First-principles data

## BaAuSi2Ge (I4mm)
LDA results
heat of formation: -0.5 eV atom⁻¹

## tetragonal TcBe₄Cd₃Sn₈P₁₆ (I4̄)
r2SCAN results
heat of formation: -0.2 eV atom⁻¹

## orthorhombic Sc₂ZrZn (Imm2)
r2SCAN results
heat of formation: -0.1 eV atom⁻¹

## BaLa2RuO7 (P21/c)
r2SCAN results
heat of formation: -2.7 eV atom⁻¹

## MgTa2N4 (Cmcm)
r2SCAN results
heat of formation: -1.2 eV atom⁻¹

## monoclinic K₂PbMgCl₆ (P2₁/c)
r²SCAN+rVV10 results
heat of formation: -2.0 eV atom⁻¹

## rhombohedral Mg₂LaBiO₆ (R3̄)
LDA results
remark: doubtful: it includes the strain energy of another functional's geometry
heat of formation: -2.5 eV atom⁻¹

## TiSn2PtSe8 (Cm)
rev-vdW-DF2 results
heat of formation: -0.5 eV atom⁻¹

## Dy2NiAs2 (P63/mmc)
r2SCAN results
heat of formation: -1.4 eV atom⁻¹

## triclinic Na₃BrI₂ (P1), ordered P1 structure with 50% unlike-atom pairs
MACE-MPA-0 (machine-learned potential) results
heat of formation: -1.4 eV atom⁻¹

## Sr3Cu2Mg2P4 (P-3m1)
OFR2 results
heat of formation: -1.0 eV atom⁻¹

## monoclinic Ba₃Sr₂Ti₅O₁₅ (C2/m)
r2SCAN results
heat of formation: -3.4 eV atom⁻¹